* Ir7Fe (space group #225): DFT (LDA) (remark: not the ground state) degree of spin polarisation around E_F 18.08 %, maximum site-projected spin moment 2.078 μ_B
* Al5Cu4Mn (space group #123), -2.25% biaxial strain in the (100) plane, other dimensions held: DFT-PBEsol degree of spin polarisation around E_F -39.87 %, maximum site-projected spin moment 1.045 μ_B, mean in-plane stress (negative in compression) -7.638 GPa
* Al3Cu2Co (11-20) (space group #156), 6.8 Å film: vdW-DF-cx (remark: doubtful) degree of spin polarisation around E_F -18.71 %
* Ga4Co2Fe (space group #139): DFT-HSE06 degree of spin polarisation around E_F 14.83 %, maximum site-projected spin moment 2.594 μ_B